{"formula": "InGaO3(0001) (P6_3/mmc) grown on CdCl2(0001) (R-3m)", "xc": "r²SCAN+rVV10 with HSE06 band edges", "valence band offset (film relative to the substrate) [eV]": 0.957, "conduction band offset (film relative to the substrate) [eV]": -0.608}
{"formula": "TiPt2S3Se3", "sg": "No. 156", "case": "(0001) biaxial strain, ε = -1.6%", "xc": "r²SCAN+D3(BJ)", "cell volume per atom [Å³/atom]": 20.3}
{"formula": "Ir2ZnB2", "sg": "No. 139", "xc": "r²SCAN", "g(EF) [per eV per atom]": 0.13}
{"formula": "In7Cl9", "sg": "No. 205", "xc": "r²SCAN+rVV10", "first-neighbor distance r(In–Cl) [angstrom]": 2.53}
{"formula": "Zn2CoF6", "sg": "No. 146", "xc": "HSE06", "calculated smallest direct band-gap energy Eg,dir [eV]": 4.47}
{"formula": "Rh14CuAl", "sg": "P4/mmm", "case": "neutral Rh vacancy (site 1 of 5), 32-atom cell, from the pure elements", "xc": "HSE06", "remark": "doubtful: it includes the strain energy of another functional's geometry", "E_f [eV]": 2.06}
{"formula": "InGa4BP6", "sg": "No. 156", "case": "point defect Sn(P) (site 5 of 6), site fraction 1/24", "xc": "HSE06", "remark": "doubtful: it includes the strain energy of another functional's geometry", "substitution energy [eV]": 2.71}
{"formula": "I4/mmm In(110) on Cmc21 Ca3Ti2O7(100)", "xc": "r²SCAN+rVV10", "remark": "this method failed a lab check: work of separation", "work of separation [J m-2]": 0.728}
{"formula": "TaRhNi", "sg": "P63/mmc", "xc": "PET-OMat-S (machine-learned potential)", "cell volume per atom [Å³/atom]": 14.1}
{"formula": "Mn2CoSn3", "sg": "No. 65", "xc": "r²SCAN", "shear modulus [GPa]": 47}
{"formula": "Ag2SiSe3", "sg": "No. 36", "xc": "strained cells' stresses (r²SCAN)", "longitudinal modulus used as AMSET input [GPa]": 66}
{"formula": "Fe5Ir", "sg": "No. 123", "xc": "r²SCAN", "remark": "metallic, and in good metals electrons carry most of the heat", "electronic thermal conductivity at 300 K from the Wiedemann–Franz law (PBEsol) [W m⁻¹ K⁻¹]": 37, "Pugh ratio (K/G)": 2.26, "longitudinal sound velocity [km s⁻¹]": 5.51, "S-wave velocity VS [km s⁻¹]": 2.91, "Debye-averaged speed of sound [km s⁻¹]": 3.25, "TD [K]": 419, "minimum lattice thermal conductivity [W m⁻¹ K⁻¹]": 1.2}
{"formula": "La2AlFeO6", "sg": "No. 166", "case": "SL with (m, n) = (2, 2)", "xc": "r²SCAN", "N(E) within ~0.4 eV of EF [states/eV per atom]": 0.214, "spin polarisation in the vicinity of the Fermi level [%]": -40.95, "max. atomic spin moment ms [μB]": 3.354}
{"formula": "AlB2(10-11) (P6/mmm)/Cu2HgSiTe4(001) (I-42m) interface, coincidence cell 2", "xc": "r²SCAN+rVV10", "shortest interatomic distance across the interface [angstrom]": 2.11, "dipole potential step across the interface [eV]": 0.209}
{"formula": "Ag2Hf3OF12", "sg": "No. 166", "xc": "r²SCAN", "me* (DOS) [m₀]": 0.75, "conduction band effective density of states Nc at 300 K [cm⁻³]": 1.6e+19, "energy separation between the two lowest conduction bands [eV]": 1.14, "hole mass [m₀]": 27, "density of states effective mass of holes [m₀]": 23, "effective DOS Nv (T = 300 K) [cm⁻³]": 2.8e+21}
{"formula": "Pd7AgAu4", "sg": "No. 2", "xc": "r²SCAN", "g(EF) [per eV per atom]": 0.87}
{"formula": "SrNbIr", "sg": "No. 129", "xc": "OFR2", "N(E) within ~0.4 eV of EF [states/eV per atom]": 0.807}
{"formula": "ordered Sn0.5Ge0.5Se", "sg": "No. 12", "xc": "PET-OMAD-S (machine-learned potential)", "ΔE relative to the C2/m configuration [meV atom⁻¹]": -5.338}
{"formula": "bixbyite In2O3", "sg": "Ia-3", "case": "C on O's site next to Hf on In's site", "xc": "r²SCAN", "remark": "C_O–Hf_In(+2) has rearranged away from the named sites", "(2+/0) CTL above the VBM [eV]": 1.66}
{"formula": "Ti2Ag", "sg": "I4/mmm", "case": "-0.75% uniaxial strain along [100]", "xc": "WC", "N(E) within ~0.2 eV of EF [states/eV per atom]": 0.765, "average Fermi velocity [10⁵ m/s]": 3.136}
{"formula": "SrMg2FeH8", "sg": "No. 164", "xc": "r²SCAN", "shear modulus [GPa]": 48.3, "E [GPa]": 113, "Poisson's coefficient ν": 0.17, "ρ [g/cm^3]": 2.94, "bulk modulus B [GPa]": 57.0, "A^U": 0.11}
{"formula": "CTe2", "sg": "P-3m1", "xc": "r²SCAN+rVV10", "cell volume per atom [Å³/atom]": 21.1}
{"formula": "BaNiCuSi", "sg": "No. 187", "xc": "r²SCAN", "Bader partial charge averaged over Ba sites [e]": 1.16, "Bader partial charge averaged over Ni sites [e]": -0.51, "Bader partial charge averaged over Cu sites [e]": -0.34, "Bader partial charge averaged over Si sites [e]": -0.32}
{"formula": "RbK2AsCl6", "sg": "No. 146", "xc": "r²SCAN+rVV10", "E_hull [meV atom⁻¹]": 69, "cohesive energy [eV/atom]": 3.06, "ρ [g/cm^3]": 2.39}